formula	symmetry	case	functional	result	expt.
barium cobalt arsenate (BaCo2(AsO4)2)	R-3	-	r2SCAN+U	isochoric molar heat capacity at 50 K 47 J/(mol K); isochoric molar heat capacity at 100 K 113 J/(mol K); isochoric molar heat capacity at 200 K 198 J/(mol K); isochoric molar heat capacity at 298 K 244 J/(mol K); isochoric molar heat capacity at 600 K 298 J/(mol K); isochoric molar heat capacity at 1000 K 313 J/(mol K)	-
CaCu5-type Fe5Y	-	-	r²SCAN	phonon contribution to the entropy (T = 50 K) 13.8 J/(mol K); phonon contribution to the entropy (T = 100 K) 57.0 J/(mol K); phonon contribution to the entropy (T = 200 K) 134.4 J/(mol K); phonon contribution to the entropy (T = 298 K) 188.4 J/(mol K); phonon contribution to the entropy (T = 600 K) 289.2 J/(mol K); phonon contribution to the entropy (T = 1000 K) 364.8 J/(mol K)	-
lithium ruthenium oxide (LiRuO3)	Pnma	(001) surface plane, d_slab = 7.5 Å	PBEsol+DMFT	electronic heat capacity coefficient 5.460 mJ/(mol K²)	-
antifluorite dipotassium monosulfide (K2S)	-	-	PET-OMAD-S (machine-learned potential)	lowest zone-center optical phonon frequency (negative if imaginary) 125.0 cm⁻¹; directionally averaged linear coefficient of thermal expansion (CTE) at 300 K 32.15 ppm/K; macroscopic Grüneisen parameter at 300 K 1.566; heat capacity at 300 K under constant pressure 75.72 J/(mol K); entropy (298.15 K) 119.19 J/(mol K)	heat capacity = 74.7 J/(mol K) (298 K)
zirconium cobalt silicide (ZrCoSi)	Pnma	-	r²SCAN	energy above hull (E_hull) 0.0 meV atom⁻¹; E_coh per atom 5.84 eV/atom; DOS at E_F 0.45 per eV per atom; unenhanced Sommerfeld coefficient γ 3.18 mJ/(mol K²); D_calc 6.68 g/cm^3	-
tungsten rhodium phosphide (WRhP2)	P6_3/mmc	-	r²SCAN	energy above hull (E_hull) 58 meV atom⁻¹; E_coh per atom 5.60 eV/atom; DOS at E_F 0.44 per eV per atom; unenhanced Sommerfeld coefficient γ 4.16 mJ/(mol K²); D_calc 10 g/cm^3; DFT+SOC formation energy -0.531 eV/atom	-
MgMnF5	P-1	-	r2SCAN+U	isochoric molar heat capacity at 50 K 23.8 J/(mol K); isochoric molar heat capacity at 100 K 65.8 J/(mol K); isochoric molar heat capacity at 200 K 119.0 J/(mol K); isochoric molar heat capacity at 298 K 142.8 J/(mol K); isochoric molar heat capacity at 600 K 165.2 J/(mol K); isochoric molar heat capacity at 1000 K 170.8 J/(mol K)	-
Fe-Co compound FeCo8	I4/mmm	-	PBEsol+DMFT	electronic heat capacity coefficient 106.11 mJ/(mol K²)	-
NbWGe	P-62m	-	PBEsol+DMFT	electronic heat capacity coefficient 2.352 mJ/(mol K²)	-
ordered Sn0.5Ge0.5	P6_3mc	-	r²SCAN	energy above hull (E_hull) 46 meV atom⁻¹; E_coh per atom 3.52 eV/atom; DOS at E_F 0.01 per eV per atom; unenhanced Sommerfeld coefficient γ 0.02 mJ/(mol K²); D_calc 5.53 g/cm^3; DFT+SOC formation energy 0.047 eV/atom	-
copper platinum oxide (Cu3PtO6)	R3	-	r²SCAN	energy above hull (E_hull) 52 meV atom⁻¹; E_coh per atom 4.04 eV/atom; DOS at E_F 0.28 per eV per atom; unenhanced Sommerfeld coefficient γ 6.6 mJ/(mol K²); D_calc 8.00 g/cm^3; DFT+SOC formation energy -0.613 eV/atom	-
Sr5P2O2	Pbam	-	PET-MAD, harmonic, at constant volume, on a structure that the potential relaxed and DFT didn't	harmonic phonon heat capacity at 298 K calculated with a machine-learned potential 207.0 J/(mol K)	-